Computed values

According to r²SCAN+rVV10, tetragonal IrCs2Br4Cl2 in I4/mmm (at 300 K) has a median free path (heat carriers) of 10 nm, a median speed (heat carriers) of 1.2 km/s and a median lifetime (heat carriers) of 7.9 ps.